Calculated properties

niobium disulphide [#187]
functional: r2SCAN+D3(BJ)
conventional cell volume: 62.60 Å³
number of formula units Z: 1

Ca2ZnCoSi4O12 [C2]
functional: PBEsol
conventional cell volume: 440.4 Å³
number of formula units Z: 2

ordered In0.5Ga0.5P0.5Sb0.5 [#25]
functional: SevenNet-0 (machine-learned potential)
conventional cell volume: 112.1 Å³
number of atoms in the cell: 4

Cu3BiS4 [P-43m]
functional: r2SCAN
conventional cell volume (Z = 1): 161.8 Å³

ordered Cs0.5Rb0.5F2 [#123]
functional: PBEsol
conventional cell volume: 116.7 Å³
number of atoms in the cell: 6

AuBa4Pt2 [#122]
functional: r2SCAN
conventional cell volume: 939.1 Å³
number of atoms in the cell: 28
volume per atom: 33.54 Å³

Pt3Se8Ta [#12]
functional: HSE06+D3(BJ)
conventional cell volume (24 atoms): 488.1 Å³
volume per atom: 20.34 Å³

Al3N7Sc4 [#160]
functional: PBEsol
conventional cell volume (hexagonal axes): 417.3 Å³
number of formula units Z: 3
volume per atom: 9.936 Å³

Ag3NaS4Ti [#215]
functional: r2SCAN
conventional cell volume (9 atoms): 218.6 Å³

Cu2ScZn [#225]
functional: PBEsol
conventional cell volume (Z = 4): 226.7 Å³

Y2GeBr2 [P-3m1]
functional: rev-vdW-DF2
conventional cell volume: 143.0 Å³
number of formula units Z: 1

Hg4S2SeTe [#6]
functional: HSE06
conventional cell volume: 233.0 Å³
number of formula units Z: 1
volume per atom: 29.12 Å³